DFT results

formula & theory & unit cell volume (12 atoms) [Å³] \\
\hline
low cristobalite (silicon(IV) oxide) & PET-MAD-S 1.6 (machine-learned potential) & 172.4 \\